First-principles data

We ran PBEsol on Al₃Nb₂Hf₃ in P6₃/mcm and found that its conventional cell volume (16 atoms) is 294.0 Å³.

We ran r2SCAN+U on Ni₂Zn₂O₅ in C2/m and found that its conventional cell volume is 360.0 Å³ and its number of formula units Z is 4.

When PtPbO₃ in Cmcm is calculated with r²SCAN, the conventional cell volume is 262.6 Å³, the number of formula units Z is 4 and the volume per atom is 13.13 Å³.

When Fe2TiSi in Fm-3m is calculated with HSE06, the conventional cell volume is 177.6 Å³, the number of atoms in the cell is 16 and the volume per atom is 11.10 Å³.

We ran r²SCAN on TaReRu2 in Fm-3m and found that its conventional cell volume (16 atoms) is 244.0 Å³.

We ran r²SCAN on Pb₃S₂Se in P3̄m1 and found that its conventional cell volume (Z = 1) is 165.4 Å³ and its volume per atom is 27.57 Å³.

We ran PBEsol on Hg₂Sn₂SeTe₃ in R3̄m and found that its conventional cell volume (hexagonal axes) is 665.4 Å³, its number of formula units Z is 3 and its volume per atom is 27.73 Å³.

We ran PBEsol on Pt₂YSi₂ in I4/mmm and found that its conventional cell volume is 167.9 Å³ and its number of atoms in the cell is 10.

When Bi₂HgCdAs₂ in Pm is calculated with PBEsol, the conventional cell volume (6 atoms) is 155.4 Å³.

We ran vdW-DF3-opt2 on ZrPt2S3Se3 in P3m1 and found that its conventional cell volume (Z = 1) is 185.2 Å³ and its volume per atom is 20.58 Å³.

When SnPd₃Se₅ in R3 is calculated with HSE06, the conventional cell volume (hexagonal axes, 27 atoms) is 546.2 Å³.

When CuAl in P4/nmm is calculated with PBEsol, the conventional cell volume is 53.32 Å³ and the number of formula units Z is 2.

We ran PBEsol on ScLaSb in I4/mmm and found that its conventional cell volume (Z = 4) is 331.7 Å³.

We ran r²SCAN on HfIrCu in Cmcm and found that its conventional cell volume is 192.7 Å³ and its number of formula units Z is 4.

We ran PBEsol on SnKAs in P6₃/mmc and found that its conventional cell volume (6 atoms) is 196.3 Å³ and its volume per atom is 32.72 Å³.

When Sr3AsCl3 in Pm-3m is calculated with r2SCAN+rVV10, the conventional cell volume (7 atoms) is 221.8 Å³.